DFT results

| formula | space group | functional | remark | result |
|---|---|---|---|---|
| CaBr2 | No. 62 | r2SCAN+rVV10 | - | total spin moment 0.00 μB/formula unit |
| LaPtGe | No. 62 | r2SCAN | - | magnetic moment per formula unit 0.00 μB |
| Sr5V2Mn3O15 | No. 1 | r2SCAN | another spin order may be lower | net moment 1.0 μB/formula unit |
| Ti2V3CN4 | No. 187 | PBEsol+SOC | another spin order may be lower | magnetic moment 0.88 μB per formula unit |
| V6O11F | No. 38 | r2SCAN | - | net moment 7.00 μB/formula unit |
| Sc9B | No. 187 | r2SCAN | the magnetic order is undecided | total magnetic moment 5.65 μB/formula unit |
| Zr6GaBi | Pm-3 | r2SCAN | - | magnetic moment per formula unit 1.8 μB |
| Ag4Fe5O10 | No. 2 | r2SCAN+U | the magnetic order is undecided | magnetic moment 4.77 μB per formula unit |
| A15 Nb3Al | - | SCAN | - | net magnetic moment 0.2 μB per formula unit |
| TaIrCoAl | No. 160 | MS1 | - | magnetic moment 0.00 μB/formula unit |
| PO2Br | No. 7 | r2SCAN+rVV10 | - | total spin moment per formula unit 0.00 μB |
| Ag2CuAsTe4 | No. 82 | r2SCAN+rVV10 | - | total spin moment 0.00 μB/formula unit |